Calculations on SnSbP (space group Pbam) with r²SCAN+rVV10, harmonic, at constant volume yield a harmonic heat capacity C_V at 298 K (r2SCAN) of 69.9 J/(mol K).
Calculations on LaRh3B (space group No. 221) with r2SCAN yield a molar heat capacity at constant volume at 50 K of 39.0 J/(mol K), a molar heat capacity at constant volume at 100 K of 76.5 J/(mol K), a molar heat capacity at constant volume at 200 K of 101.5 J/(mol K), a molar heat capacity at constant volume at 298 K of 111.5 J/(mol K), a molar heat capacity at constant volume at 600 K of 121.0 J/(mol K) and a molar heat capacity at constant volume at 1000 K of 123.5 J/(mol K).
With PBEsol+DMFT, we obtain for Zr2IrCo3 (space group R-3m) a coefficient of the T-linear term in the electronic heat capacity of 24.540 mJ/(mol K²).
Calculations on Ba3PdPt (space group No. 12) with r2SCAN yield a convex hull distance ΔE_hull of 42 meV/atom, an energy of cohesion of 3.81 eV/atom, a density of states at the Fermi energy of 0.48 per eV per atom, an unenhanced Sommerfeld coefficient γ of 5.70 mJ/(mol K²), a calculated density of 6.11 g/cm^3 and an E_form (SOC) of -0.594 eV/atom.
With r2SCAN, we obtain for AgZr4S8 (space group No. 216) a convex hull distance ΔE_hull of 19 meV/atom, an energy of cohesion of 5.43 eV/atom, a density of states at the Fermi energy of 0.31 per eV per atom, an unenhanced Sommerfeld coefficient γ of 9.6 mJ/(mol K²) and a calculated density of 4.03 g/cm^3.
With r2SCAN, we obtain for Ru2HfAl (space group No. 225) a convex hull distance ΔE_hull of 13 meV/atom, an energy of cohesion of 6.43 eV/atom, a density of states at the Fermi energy of 0.88 per eV per atom, an unenhanced Sommerfeld coefficient γ of 8.28 mJ/(mol K²), a calculated density of 11.2 g/cm^3 and an E_form (SOC) of -0.796 eV/atom.
With PBEsol+DMFT, we obtain for Hf4Fe3Pt (space group Pmmm) a coefficient of the T-linear term in the electronic heat capacity of 36.656 mJ/(mol K²).
Calculations on Au4ZnIn (space group No. 74) with r2SCAN yield a convex hull distance ΔE_hull of 45 meV/atom, an energy of cohesion of 3.07 eV/atom, a density of states at the Fermi energy of 0.29 per eV per atom, an unenhanced Sommerfeld coefficient γ of 4.08 mJ/(mol K²), a calculated density of 14.81 g/cm^3 and an E_form (SOC) of -0.149 eV/atom.
Calculations on ruthenium sesquioxide (Ru2O3) (space group No. 15) with PBEsol+DMFT yield a coefficient of the T-linear term in the electronic heat capacity of 11.365 mJ/(mol K²).
Calculations on LaGa2P3 (space group No. 38) with PET-MAD, harmonic, at constant volume, on a structure that the potential relaxed and DFT didn't yield a harmonic vibrational heat capacity at T = 298 K using a machine-learning force field (MLFF) of 135.0 J/(mol K).
With r2SCAN, we obtain for BaCo2In3 (space group No. 63) a convex hull distance ΔE_hull of 233 meV/atom, an energy of cohesion of 3.26 eV/atom, a density of states at the Fermi energy of 0.57 per eV per atom, an unenhanced Sommerfeld coefficient γ of 8.04 mJ/(mol K²) and a calculated density of 7.28 g/cm^3.
With r2SCAN, we obtain for MgZrRh (space group No. 62) a convex hull distance ΔE_hull of 34 meV/atom, an energy of cohesion of 4.83 eV/atom, a density of states at the Fermi energy of 0.66 per eV per atom, an unenhanced Sommerfeld coefficient γ of 4.65 mJ/(mol K²) and a calculated density of 6.54 g/cm^3.